DFT results

compound	method	cell volume [Å³]	number of formula units Z
palladinite (palladous oxide)	PBEsol	49.14	2